Computed values

| crystal | symmetry | system | theory | remark | result | experiment |
|---|---|---|---|---|---|---|
| triclinic BaNiScS3 | P-1, No. 2 | - | r2SCAN | - | electron effective mass m* 5.50 mₑ | - |
| monoclinic Bi2InS4Cl | C2/m, No. 12 | - | r2SCAN+rVV10 | - | ΔHf -0.7 eV per atom | - |
| monoclinic LiSr2Fe2N3 | C2/c, No. 15 | - | r2SCAN | - | net magnetization 0.0 Bohr magnetons per atom | - |
| Ba2HgSOBr2 | Cm | - | mBEEF | doubtful | harmonic mean of the directional hole effective masses 3.358 mₑ | - |
| full-Heusler Co2MnSb | - | (1 0 0)-oriented surface, a half-occupied layer of MnSb termination above 2 Co | r2SCAN | - | work function Φ 4.1 eV | - |
| tetragonal Sc12In3Sn | P4/mmm, No. 123 | substitutional Cd on the In site (Cd_{In}) (site 1 of 2), 1 in 6 | LDA | - | mean density of states in a window of roughly ±0.4 eV centred on EF 1.500 states/eV per atom | - |
| tetragonal Zr2Cu2In | P4_2/mnm, No. 136 | - | r2SCAN | - | average Bader volume per Zr atom 15.5 Å³; average Bader volume per Cu atom 17.3 Å³; average Bader volume per In atom 23.5 Å³ | - |
| hexagonal BaAgAs | P6_3/mmc, No. 194 | - | r2SCAN+rVV10 | - | u_rms of Ba along c at 298 K 0.099 Å; 298 K rms displacement ⟨u_⊥c²⟩^(1/2) of barium atoms 0.100 Å; u_rms of Ag along c at 298 K 0.119 Å; 298 K rms displacement ⟨u_⊥c²⟩^(1/2) of silver atoms 0.103 Å; u_rms of As along c at 298 K 0.127 Å; 298 K rms displacement ⟨u_⊥c²⟩^(1/2) of arsenic atoms 0.084 Å | - |
| CaNiCuAs2 | I-4m2 | - | r2SCAN | - | Ni 3d PDOS per atom integrated over occupied states 9.0; DOS-weighted average of E − EF over occupied Ni 3d states -1.89 eV; Cu 3d PDOS per atom integrated over occupied states 9.7; DOS-weighted average of E − EF over occupied Cu 3d states -3.69 eV; As 4s PDOS per atom integrated over occupied states 1.7; DOS-weighted average of E − EF over occupied As 4s states -12.06 eV | - |
| orthorhombic NaFeBr4 | Pnma, No. 62 | - | r2SCAN+U+rVV10 | - | Vzz at the Na nucleus -0.38 ×10²¹ V/m²; EFG asymmetry parameter η at the Na site 0.86; modulus of the sodium nuclear quadrupole coupling e²Qq/h 0.949 MHz; position of the highest-frequency peak in the sodium NQR spectrum 0.529 MHz; Vzz at the Fe nucleus -2.11 ×10²¹ V/m²; EFG asymmetry parameter η at the Fe site 0.75 | - |
| tetragonal KAgSe | P4/nmm, No. 129 | - | HSE06+SOC | - | ratio of electrical conductivity to relaxation time at 900 K without doping 0.0015 ×10¹⁸ per Ω m s | - |
| tetragonal Hf2Ge | I4/mcm, No. 140 | (1 0 1)-oriented surface, Hf termination above Ge | r2SCAN | - | E_surf 2.1 J m-2 | - |
| CCl3F3Pb | C2/m | - | PET-MAD-S 1.6+D3(BJ) (machine-learned potential) | - | ΔHf -1.2 eV per atom | - |
| cubic La2O3 | Ia-3 | (111) surface, ending in 3 O over 3 O and 3 O, from the bulk band edges | r2SCAN | - | CBM depth below vacuum 1.4 eV | La2O3 (P-3m1): surface electron affinity = 1.9 eV |
| tetragonal Cd2SnGeP4 | I-4, No. 82 | n-type carriers | HSE06+SOC | - | 600 K Seebeck coefficient when doped to 1e+18 carriers per cubic centimeter -298 μV/K; 600 K Seebeck coefficient when doped to 1e+19 carriers per cubic centimeter -128 μV/K; 600 K Seebeck coefficient when doped to 1e+20 carriers per cubic centimeter -76 μV/K | - |
| tetragonal Ta2Ru3 | I4/mmm, No. 139 | - | r2SCAN | - | reflectance at 450 nm 54 %; reflectance at 550 nm 55 %; reflectance at 633 nm 54 %; reflectance at 650 nm 54 % | - |